| Compound | Symmetry | Functional | Result |
|---|---|---|---|
| AgBi2Se3Cl | P21/m | r²SCAN+rVV10 | elastic constant (C44) 17.1 GPa; elastic constant (C55) 22.9 GPa; elastic constant (C66) 23.5 GPa; elastic constant (C15) -6.2 GPa; elastic constant (C25) -3.9 GPa; elastic constant (C35) -2.6 GPa |
| CNiO$_4$ | No. 4 | r²SCAN+U | elastic constant (C44) 32.7 GPa; elastic constant (C55) 28.2 GPa; elastic constant (C66) 22.3 GPa; elastic constant (C15) 0.2 GPa; elastic constant (C25) 9.3 GPa; elastic constant (C35) -7.1 GPa |
| V3NiIr2 | Cmmm | r²SCAN | elastic constant (C44) 152 GPa; elastic constant (C55) 146 GPa; elastic constant (C66) 180 GPa |
| AgCa$_2$In | No. 51 | r²SCAN | elastic constant (C44) 28.9 GPa; elastic constant (C55) 0.8 GPa; elastic constant (C66) 33.2 GPa |
| Ag$_2$Ni$_2$O$_6$Rh | No. 12 | r²SCAN+U | elastic constant (C46) -0.6 GPa |
| Rh$_2$SiZr | No. 63 | r²SCAN | elastic constant (C44) 59.0 GPa; elastic constant (C55) 109 GPa; elastic constant (C66) 99.3 GPa |
| CCl$_{18}$NaW$_6$ | No. 1 | r²SCAN+U+rVV10 | elastic constant (C11) 31.0 GPa; elastic constant (C12) 9.1 GPa; elastic constant (C13) 9.3 GPa; elastic constant (C22) 31.0 GPa; elastic constant (C23) 9.3 GPa; elastic constant (C33) 39.9 GPa |
| LiNi2P2 | I4/mmm | r²SCAN | elastic constant (C11) 221 GPa; elastic constant (C12) 57.2 GPa; elastic constant (C13) 94.3 GPa; elastic constant (C33) 269 GPa; elastic constant (C44) 45.7 GPa; elastic constant (C66) 21.4 GPa |
| CoCrO$_6$Y$_2$ | No. 14 | r²SCAN+U | elastic constant (C11) 315 GPa; elastic constant (C12) 162 GPa; elastic constant (C13) 125 GPa; elastic constant (C22) 315 GPa; elastic constant (C23) 131 GPa; elastic constant (C33) 359 GPa |
| ZrFe4Si2 | Pnnm | r²SCAN | elastic constant (C44) 68.5 GPa; elastic constant (C55) 124 GPa; elastic constant (C66) 82.1 GPa |
| Cu4AgAu | F-43m | r²SCAN | elastic constant (C11) 191 GPa; elastic constant (C12) 120 GPa; elastic constant (C44) 52.3 GPa |
| AlNiRuY$_2$ | No. 44 | r²SCAN | elastic constant (C44) 15.1 GPa; elastic constant (C55) 52.3 GPa; elastic constant (C66) 32.9 GPa |
| Au$_2$Mg$_3$Y$_2$ | No. 12 | r²SCAN | elastic constant (C44) 48.7 GPa; elastic constant (C55) 25.6 GPa; elastic constant (C66) 45.3 GPa; elastic constant (C15) -2.3 GPa; elastic constant (C25) -0.7 GPa; elastic constant (C35) 6.5 GPa |
| BaGe$_3$Ir | No. 107 | r²SCAN | elastic constant (C11) 156 GPa; elastic constant (C12) 53.7 GPa; elastic constant (C13) 56.8 GPa; elastic constant (C33) 162 GPa; elastic constant (C44) 44.3 GPa; elastic constant (C66) 49.8 GPa |
| B$_3$S$_{10}$Tl$_3$ | No. 2 | r²SCAN | elastic constant (C45) 4.6 GPa; elastic constant (C46) -5.9 GPa; elastic constant (C56) -3.4 GPa |
| NiAs-type BiRh | No. 194 | r²SCAN | elastic constant (C11) 174 GPa; elastic constant (C12) 112 GPa; elastic constant (C13) 92.1 GPa; elastic constant (C33) 213 GPa; elastic constant (C44) 62.3 GPa |